Computed values

formula & symmetry & functional & result \\
\hline
monoclinic RhIr intermetallic & C2/m & r2SCAN & number of electrons in occupied 4d states per Rh atom 8.1; occupied Rh 4d band center relative to the Fermi level -3.26 eV; number of electrons in occupied 5d states per Ir atom 7.8; occupied Ir 5d band center relative to the Fermi level -3.83 eV \\
monoclinic C$_{15}$H$_{18}$N$_{2}$O$_{3}$ & P2$_{1}$ & r2SCAN+rVV10 & number of electrons in occupied 2p states per N atom 3.6; band center ε_2p − E$_{VBM}$ of occupied N states -6.14 eV \\
monoclinic La$_{5}$O$_{4}$(TeO$_{3}$)$_{2}$Cl$_{3}$ & C2/m & r2SCAN & number of electrons in occupied 5p states per Te atom 1.9; band center ε_5p − E$_{VBM}$ of occupied Te states -4.12 eV; number of electrons in occupied 3p states per Cl atom 5.5; band center ε_3p − E$_{VBM}$ of occupied Cl states -1.46 eV; number of electrons in occupied 2p states per O atom 4.8; band center ε_2p − E$_{VBM}$ of occupied O states -1.79 eV \\
monoclinic V$_{6}$MoRh$_{5}$ intermetallic & P2/m & r2SCAN & number of electrons in occupied 3d states per V atom 3.8; occupied V 3d band center relative to the Fermi level -2.22 eV; number of electrons in occupied 4d states per Mo atom 5.4; occupied Mo 4d band center relative to the Fermi level -2.37 eV; number of electrons in occupied 4d states per Rh atom 8.2; occupied Rh 4d band center relative to the Fermi level -3.63 eV \\
tetragonal lanthanum nickel ruthenium boride LaNi$_{2}$RuB & P4/mmm & r2SCAN & number of electrons in occupied 4d states per Ru atom 7.4; occupied Ru 4d band center relative to the Fermi level -2.42 eV; number of electrons in occupied 2p states per B atom 2.7; occupied B 2p band center relative to the Fermi level -4.29 eV \\
rhombohedral Y$_{2}$NiIr$_{3}$ intermetallic & R$\bar{3}$m & r2SCAN & number of electrons in occupied 4d states per Y atom 2.2; occupied Y 4d band center relative to the Fermi level -2.97 eV; number of electrons in occupied 3d states per Ni atom 8.8; occupied Ni 3d band center relative to the Fermi level -2.01 eV; number of electrons in occupied 5d states per Ir atom 8.0; occupied Ir 5d band center relative to the Fermi level -3.05 eV \\
orthorhombic copper nickel palladium selenide CuNiPdSe$_{4}$ & Imma & r2SCAN & number of electrons in occupied 3d states per Cu atom 9.6; occupied Cu 3d band center relative to the Fermi level -2.69 eV; number of electrons in occupied 3d states per Ni atom 8.6; occupied Ni 3d band center relative to the Fermi level -2.72 eV; number of electrons in occupied 4d states per Pd atom 8.7; occupied Pd 4d band center relative to the Fermi level -4.09 eV \\
rhombohedral K$_{2}$PbTe$_{3}$O$_{12}$ & R$\bar{3}$m & r2SCAN & number of electrons in occupied 3p states per K atom 6.0; band center ε_3p − E$_{VBM}$ of occupied K states -11.47 eV; number of electrons in occupied 6s states per Pb atom 0.9; band center ε_6s − E$_{VBM}$ of occupied Pb states -7.06 eV; number of electrons in occupied 6p states per Pb atom 0.9; band center ε_6p − E$_{VBM}$ of occupied Pb states -3.77 eV \\
La6RuRh2Pt & R3 & r2SCAN & number of electrons in occupied 5d states per La atom 2.0; occupied La 5d band center relative to the Fermi level -2.00 eV; number of electrons in occupied 4f states per La atom 0.2; occupied La 4f band center relative to the Fermi level -2.01 eV; number of electrons in occupied 4d states per Ru atom 7.4; occupied Ru 4d band center relative to the Fermi level -1.92 eV \\
GaAm2SbO7 & Imma & r2SCAN & number of electrons in occupied 2p states per O atom 4.9; band center ε_2p − E$_{VBM}$ of occupied O states -4.58 eV \\
triclinic C$_{16}$H$_{18}$N$_{2}$Zn & P$\bar{1}$ & r2SCAN+rVV10 & number of electrons in occupied 2p states per N atom 3.5; band center ε_2p − E$_{VBM}$ of occupied N states -5.21 eV; number of electrons in occupied 1s states per H atom 0.7; band center ε_1s − E$_{VBM}$ of occupied H states -5.90 eV; number of electrons in occupied 3d states per Zn atom 9.9; band center ε_3d − E$_{VBM}$ of occupied Zn states -5.07 eV \\
monoclinic NbFePt$_{3}$ intermetallic & C2/c & r2SCAN & number of electrons in occupied 4d states per Nb atom 4.2; occupied Nb 4d band center relative to the Fermi level -3.21 eV; number of electrons in occupied 3d states per Fe atom 6.5; occupied Fe 3d band center relative to the Fermi level -3.25 eV; number of electrons in occupied 5d states per Pt atom 8.9; occupied Pt 5d band center relative to the Fermi level -3.87 eV \\
monoclinic BiSnBS$_{4}$ & P2$_{1}$ & r2SCAN+rVV10 & number of electrons in occupied 6s states per Bi atom 1.9; band center ε_6s − E$_{VBM}$ of occupied Bi states -10.33 eV; number of electrons in occupied 6p states per Bi atom 2.2; number of electrons in occupied 5s states per Sn atom 1.9; band center ε_5s − E$_{VBM}$ of occupied Sn states -5.13 eV; number of electrons in occupied 5p states per Sn atom 1.7 \\
monoclinic Rb$_{2}$Ga$_{2}$Si$_{3}$O$_{10}$ & C2 & r2SCAN & number of electrons in occupied 4p states per Rb atom 6.0; band center ε_4p − E$_{VBM}$ of occupied Rb states -8.27 eV; number of electrons in occupied 4s states per Ga atom 0.5; band center ε_4s − E$_{VBM}$ of occupied Ga states -5.72 eV; number of electrons in occupied 4p states per Ga atom 0.8; band center ε_4p − E$_{VBM}$ of occupied Ga states -3.34 eV \\
ZnNiSnF6 & P312 & r2SCAN+U & number of electrons in occupied 5p states per Sn atom 0.6; band center ε_5p − E$_{VBM}$ of occupied Sn states -4.83 eV; number of electrons in occupied 2p states per F atom 5.7; band center ε_2p − E$_{VBM}$ of occupied F states -4.34 eV \\
triclinic ruthenium molybdenum selenide RuMo$_{2}$Se$_{4}$ & P1 & r2SCAN & number of electrons in occupied 4d states per Ru atom 7.0; band center ε_4d − E$_{VBM}$ of occupied Ru states -3.21 eV; number of electrons in occupied 4d states per Mo atom 5.1; band center ε_4d − E$_{VBM}$ of occupied Mo states -2.69 eV; number of electrons in occupied 4p states per Se atom 4.3; band center ε_4p − E$_{VBM}$ of occupied Se states -3.26 eV \\